{"formula": "Au6In3Sb2", "sg": "P21/c, #14", "xc": "r2SCAN+D3(BJ)-ATM", "cell volume V [Å³]": 479.9, "number of formula units Z": 2}
{"formula": "CuNb2Se4", "sg": "P3m1, #156", "xc": "r2SCAN+rVV10", "unit-cell volume [Å³]": 142.0, "number of formula units Z": 1}